Calculated properties

Nb$_{3}$BrCl$_{7}$ (Cm, No. 8) by r2SCAN+rVV10 -> in-plane hole effective mass 2.7 m_0, DOS effective mass m*$_{DOS}$ (holes) 1.8 m_0, effective density of states in the valence band at 300 K 5.9e+19 per cm³, E(VB) − E(VB−1) in the spin channel of the valence-band maximum 1.13 eV, ΔE to VB top of opposite spin 0.97 eV